First-principles data

| Formula | Space group | System | Method | Inertial (conductivity) effective mass at 600 K with 10²⁰ electrons/cm³ [m₀] | n-type N_v*K* at 600 K and a carrier density of 10²⁰ cm⁻³ | Best-axis power factor S²σ at optimal electron doping at 600 K for a relaxation time of 10 fs [μW/(cm K²)] | Conductivity effective mass at a hole concentration of 10²⁰ cm⁻³ and 600 K [m₀] | p-type N_v*K* at 600 K and a carrier density of 10²⁰ cm⁻³ | Doping-optimized p-type power factor along the most favorable axis at 600 K for a 10 fs scattering time [μW/(cm K²)] |
|---|---|---|---|---|---|---|---|---|---|
| Hg1 O4 U1 | R-3m | temperature: 600, doping: 20 | r2SCAN | 8.08 | 0.9 | 31.5 | 1.82 | 4.0 | 61.7 |
| As2 Se1 Te2 | R-3m | temperature: 600, doping: 20 | r2SCAN | 0.19 | 21.9 | 150.2 | 0.26 | 10.2 | 94.4 |